Q: What does SG4 give for La5TlSe4 (No. 87)?
A: The unit-cell volume is 568.4 Å³ and the number of atoms in the cell is 20.

Task: estimate the PET-MAD-S 1.6 (machine-learned potential) result for NbRh (No. 65).
Answer: unit-cell volume (Z = 4) 126.5 Å³

Task: estimate the DFT-PBEsol result for InGa3BBi5 (No. 160).
Answer: unit-cell volume (hexagonal axes) 917.3 Å³ and number of atoms in the cell 30

Q: What does BLYP give for body-centered tetragonal indium metal?
A: The unit-cell volume (2 atoms) is 62.00 Å³.

Task: estimate the r2SCAN+U+rVV10 result for BiV3O6 (No. 9).
Answer: unit-cell volume 900.8 Å³, number of atoms in the cell 80 and volume per atom 11.26 Å³

Q: What does DFT-r2SCAN give for Hf5CuSb3 (No. 193)?
A: The unit-cell volume (Z = 2) is 360.9 Å³.

Q: What does DFT-PBEsol give for CoB (Pnma)?
A: The unit-cell volume is 60.14 Å³, the number of formula units Z is 4 and the volume per atom is 7.518 Å³.

Task: estimate the DFT (LDA) result for vanadium digermanide (No. 139).
Answer: unit-cell volume 83.73 Å³, number of formula units Z 2 and volume per atom 13.96 Å³